Computed values

r2SCAN run on Lu2Cu2In [P4/mbm] finished: density = 9.94 g/cm³, energy above competing phases = -40 meV/atom, cohesive energy = 4.18 eV/atom, states at Fermi level = 0.68 per eV per atom
r2SCAN+U run on VSbO5 [C2/c] finished: density = 4.16 g/cm³, energy above competing phases = -34 meV/atom